| crystal | symmetry | theory | no | refractive index for light polarized along the c axis |
|---|---|---|---|---|
| AgInSiS₄ | No. 82 | DFT (r2SCAN) | 2.331 | 2.319 |